First-principles data

Hf2VS4 (hafnium vanadium sulfide) (C2/m) by DFT (r2SCAN) (remark: metallic, and in good metals electrons carry most of the heat) -> Pugh's ductility index (B/G) 1.52, longitudinal sound velocity vL 4.88 km s⁻¹, shear sound velocity 2.89 km s⁻¹, mean sound speed 3.20 km s⁻¹, Debye temp. 359 K, minimum lattice thermal conductivity 0.84 W/(m·K)
Fe2SeS (P4mm) by r2SCAN+rVV10 -> Pugh's ductility index (B/G) 1.49, longitudinal sound velocity vL 3.52 km s⁻¹, shear sound velocity 2.09 km s⁻¹, mean sound speed 2.32 km s⁻¹, Debye temp. 256 K, minimum lattice thermal conductivity 0.59 W/(m·K)
CrTaO4 (chromium tantalum oxide) (C2/m) by r2SCAN+U -> Pugh's ductility index (B/G) 2.44, longitudinal sound velocity vL 6.67 km s⁻¹, shear sound velocity 3.43 km s⁻¹, mean sound speed 3.85 km s⁻¹, Debye temp. 493 K, minimum lattice thermal conductivity 1.4 W/(m·K)
LaI3 (Cmcm) by r2SCAN+rVV10 -> Pugh's ductility index (B/G) 1.71, longitudinal sound velocity vL 2.56 km s⁻¹, shear sound velocity 1.47 km s⁻¹, mean sound speed 1.63 km s⁻¹, Debye temp. 143 K, minimum lattice thermal conductivity 0.27 W/(m·K)
rhombohedral NaAsF6 by DFT (r2SCAN) -> Pugh's ductility index (B/G) 1.12, longitudinal sound velocity vL 2.80 km s⁻¹, shear sound velocity 1.79 km s⁻¹, mean sound speed 1.96 km s⁻¹, Debye temp. 245 K, minimum lattice thermal conductivity 0.62 W/(m·K)
CsScUS5 (Cmcm) by r2SCAN+rVV10 -> Pugh's ductility index (B/G) 2.15, longitudinal sound velocity vL 3.68 km s⁻¹, shear sound velocity 1.97 km s⁻¹, mean sound speed 2.20 km s⁻¹, Debye temp. 222 K, minimum lattice thermal conductivity 0.49 W/(m·K)
Ca-Ag-Zn-Al compound Ca2Ag3ZnAl4 (P-4m2) by DFT (r2SCAN) (remark: metallic, and in good metals electrons carry most of the heat) -> Pugh's ductility index (B/G) 2.75, longitudinal sound velocity vL 4.65 km s⁻¹, shear sound velocity 2.30 km s⁻¹, mean sound speed 2.58 km s⁻¹, Debye temp. 282 K, minimum lattice thermal conductivity 0.69 W/(m·K)
Mn-Rh-Zn compound Mn4Rh5Zn (P4/mmm) by DFT (r2SCAN) (remark: metallic, and in good metals electrons carry most of the heat) -> Pugh's ductility index (B/G) 2.12, longitudinal sound velocity vL 5.57 km s⁻¹, shear sound velocity 3.00 km s⁻¹, mean sound speed 3.34 km s⁻¹, Debye temp. 416 K, minimum lattice thermal conductivity 1.1 W/(m·K)
La-Mg-Ni-Al compound LaMg2NiAl (P4/mmm) by DFT (r2SCAN) (remark: metallic, and in good metals electrons carry most of the heat) -> Pugh's ductility index (B/G) 1.40, longitudinal sound velocity vL 5.37 km s⁻¹, shear sound velocity 3.25 km s⁻¹, mean sound speed 3.59 km s⁻¹, Debye temp. 384 K, minimum lattice thermal conductivity 0.85 W/(m·K)
Mg3Pt2Ga (Fd-3m) by DFT (r2SCAN) (remark: metallic, and in good metals electrons carry most of the heat) -> Pugh's ductility index (B/G) 2.16, longitudinal sound velocity vL 4.49 km s⁻¹, shear sound velocity 2.40 km s⁻¹, mean sound speed 2.68 km s⁻¹, Debye temp. 309 K, minimum lattice thermal conductivity 0.77 W/(m·K)
Pt-Al-Sn compound Pt7Al2Sn (I4/mmm) by DFT (r2SCAN) (remark: metallic, and in good metals electrons carry most of the heat) -> Pugh's ductility index (B/G) 3.26, longitudinal sound velocity vL 4.22 km s⁻¹, shear sound velocity 1.97 km s⁻¹, mean sound speed 2.22 km s⁻¹, Debye temp. 261 K, minimum lattice thermal conductivity 0.71 W/(m·K)
Ba3P4O13 (P1) by DFT (r2SCAN) -> Pugh's ductility index (B/G) 2.14, longitudinal sound velocity vL 4.63 km s⁻¹, shear sound velocity 2.49 km s⁻¹, mean sound speed 2.78 km s⁻¹, Debye temp. 333 K, minimum lattice thermal conductivity 0.87 W/(m·K)
C10H10N4 (P-1) by r2SCAN+rVV10 -> Pugh's ductility index (B/G) 2.08, longitudinal sound velocity vL 3.93 km s⁻¹, shear sound velocity 2.13 km s⁻¹, mean sound speed 2.37 km s⁻¹, Debye temp. 341 K, minimum lattice thermal conductivity 1.1 W/(m·K)
YSc2Ga4 (Immm) by DFT (r2SCAN) (remark: metallic, and in good metals electrons carry most of the heat) -> Pugh's ductility index (B/G) 1.46, longitudinal sound velocity vL 5.43 km s⁻¹, shear sound velocity 3.25 km s⁻¹, mean sound speed 3.59 km s⁻¹, Debye temp. 392 K, minimum lattice thermal conductivity 0.89 W/(m·K)
CoNi9Rh2 (P4/mmm) by DFT (r2SCAN) (remark: metallic, and in good metals electrons carry most of the heat) -> Pugh's ductility index (B/G) 2.16, longitudinal sound velocity vL 6.05 km s⁻¹, shear sound velocity 3.24 km s⁻¹, mean sound speed 3.61 km s⁻¹, Debye temp. 480 K, minimum lattice thermal conductivity 1.4 W/(m·K)
Sr2RhNbO6 (strontium rhodium niobium oxide) (Fm-3m) by DFT (r2SCAN) -> Pugh's ductility index (B/G) 2.00, longitudinal sound velocity vL 7.09 km s⁻¹, shear sound velocity 3.88 km s⁻¹, mean sound speed 4.33 km s⁻¹, Debye temp. 555 K, minimum lattice thermal conductivity 1.5 W/(m·K)
GdP (gadolinium phosphide) (Fm-3m) by DFT (r2SCAN) (remark: metallic, and in good metals electrons carry most of the heat) -> Pugh's ductility index (B/G) 1.40, longitudinal sound velocity vL 5.02 km s⁻¹, shear sound velocity 3.04 km s⁻¹, mean sound speed 3.36 km s⁻¹, Debye temp. 348 K, minimum lattice thermal conductivity 0.75 W/(m·K)
La-Fe-Ga compound La2FeGa6 (Fm-3m) by DFT (r2SCAN) (remark: metallic, and in good metals electrons carry most of the heat) -> Pugh's ductility index (B/G) 1.83, longitudinal sound velocity vL 4.36 km s⁻¹, shear sound velocity 2.45 km s⁻¹, mean sound speed 2.73 km s⁻¹, Debye temp. 299 K, minimum lattice thermal conductivity 0.70 W/(m·K)
Hf-Cu-Au compound Hf3Cu2Au (P4mm) by DFT (r2SCAN) (remark: metallic, and in good metals electrons carry most of the heat) -> Pugh's ductility index (B/G) 2.64, longitudinal sound velocity vL 3.95 km s⁻¹, shear sound velocity 1.98 km s⁻¹, mean sound speed 2.22 km s⁻¹, Debye temp. 254 K, minimum lattice thermal conductivity 0.65 W/(m·K)
La-Au-Zn compound LaAuZn3 (Cmcm) by DFT (r2SCAN) (remark: metallic, and in good metals electrons carry most of the heat) -> Pugh's ductility index (B/G) 4.45, longitudinal sound velocity vL 3.52 km s⁻¹, shear sound velocity 1.47 km s⁻¹, mean sound speed 1.66 km s⁻¹, Debye temp. 182 K, minimum lattice thermal conductivity 0.49 W/(m·K)
BaRhB2O6 (R-3) by DFT (r2SCAN) -> Pugh's ductility index (B/G) 2.88, longitudinal sound velocity vL 5.88 km s⁻¹, shear sound velocity 2.86 km s⁻¹, mean sound speed 3.22 km s⁻¹, Debye temp. 414 K, minimum lattice thermal conductivity 1.2 W/(m·K)
Co-Cu-Zn-Ga compound CoCuZnGa (P4mm) by DFT (r2SCAN) (remark: metallic, and in good metals electrons carry most of the heat) -> Pugh's ductility index (B/G) 2.51, longitudinal sound velocity vL 5.01 km s⁻¹, shear sound velocity 2.56 km s⁻¹, mean sound speed 2.87 km s⁻¹, Debye temp. 370 K, minimum lattice thermal conductivity 1.1 W/(m·K)
BaCaZnF6 (barium calcium zinc fluoride) (Imma) by DFT (r2SCAN) -> Pugh's ductility index (B/G) 2.72, longitudinal sound velocity vL 4.98 km s⁻¹, shear sound velocity 2.47 km s⁻¹, mean sound speed 2.78 km s⁻¹, Debye temp. 338 K, minimum lattice thermal conductivity 0.92 W/(m·K)
Ru-Mn-Al compound Ru2MnAl (P4/mmm) by DFT (r2SCAN) (remark: metallic, and in good metals electrons carry most of the heat) -> Pugh's ductility index (B/G) 1.65, longitudinal sound velocity vL 6.63 km s⁻¹, shear sound velocity 3.84 km s⁻¹, mean sound speed 4.27 km s⁻¹, Debye temp. 537 K, minimum lattice thermal conductivity 1.4 W/(m·K)